First-principles data

Ag2ScAlO4 (space group P-3m1) by HSE06 hybrid DFT → magnetic moment 0.00 μB per formula unit
Ti₃RhCo₂ (space group P4/mmm, no. 123) by HSE06 hybrid DFT (remark: doubtful) → magnetic moment 2.51 μB per formula unit
Hf₂VSe₃Te₃ (space group P3m1, no. 156) by PBE+D3(BJ) (remark: another spin order may be lower) → magnetic moment 1.17 μB per formula unit
pyrochlore scandium digermanate by r2SCAN meta-GGA → magnetic moment 0.00 μB per formula unit
Li2OsO5 (space group C2) by r²SCAN+rVV10 → magnetic moment 0.00 μB per formula unit
MnAl₆Pb₂ (space group P-62m, no. 189) by DFT (PBEsol) → magnetic moment 0.50 μB per formula unit
NiFe (space group Fmmm, no. 69) by optB86b-vdW (remark: another spin order may be lower) → magnetic moment 3.10 μB per formula unit
beryllium diiodide (space group Ibam, no. 72) by HSE06+D3 → magnetic moment 0.00 μB per formula unit
Bi8Mo7Se12S14 (space group R3) by r²SCAN+rVV10 → magnetic moment 0.00 μB per formula unit
Y₁₅HfO₂₄ (space group C2, no. 5) by r2SCAN meta-GGA → magnetic moment 1.00 μB per formula unit
BiZrNbO₆ (space group Pna2₁, no. 33) by HSEsol → magnetic moment 0.00 μB per formula unit
LuMo₂Al₄ (space group I4/mmm, no. 139) by r2SCAN meta-GGA → magnetic moment 0.00 μB per formula unit